Compound; Space group; Case; measured; Theory; Result
tetragonal ZnSnAs₂(100)/orthorhombic LaAsTe(001) heterojunction; -; -; -; r²SCAN+rVV10 with HSE06 band edges; conduction band offset (ZnSnAs₂ relative to LaAsTe) 0.37 eV
AlRhO₃; P6₃/mmc; -; -; r2SCAN; cell volume per atom 9.9 Å^3/atom
NaAlO₂; I4̄2d; on the lattice of NaGaO2; unstrained NaAlO2 (Pna21): refractive index 1.566 (at 589 nm); r2SCAN; "lowest optical phonon frequency at Γ (imaginary shown as negative) 105.4 cm⁻¹; mean clamped-ion dielectric constant 2.517; static refractive index n(0) averaged over directions 1.587; Δn (n_e − n_o) 0.019"
LaAuSb; P3m1; -; -; PET-MAD-S 1.6 (machine-learned potential); formation enthalpy -1.04 eV atom⁻¹